VNi15Al4 (space group P4/mmm) | PBEsol+DMFT at 600 K with a fixed double counting | magnetic ions' share of the states at the poorer edge of the gap by DMFT, taken as 0 if there is no gap or a wide band sets it 0.00 % | electronic heat capacity coefficient by DMFT 69.8 mJ/(mol K²)
Lu2Fe3CoSi4 (space group P4/nmm), double counting: fixed, bands: r2scan, kelvin: 600 | r2SCAN+DMFT at 600 K with a fixed double counting | magnetic ions' share of the states at the poorer edge of the gap by DMFT, taken as 0 if there is no gap or a wide band sets it 0.00 % | electronic heat capacity coefficient by DMFT 54 mJ/(mol K²)
Hf2NiGe (space group P2_1/m) | r2SCAN+DMFT at 600 K with a fixed double counting | magnetic ions' share of the states at the poorer edge of the gap by DMFT, taken as 0 if there is no gap or a wide band sets it 0.00 % | electronic heat capacity coefficient by DMFT 6.0 mJ/(mol K²)
ScNi4Au (space group F-43m) | r2SCAN+DMFT at 600 K with a fixed double counting | magnetic ions' share of the states at the poorer edge of the gap by DMFT, taken as 0 if there is no gap or a wide band sets it 0.00 % | electronic heat capacity coefficient by DMFT 15.24 mJ/(mol K²)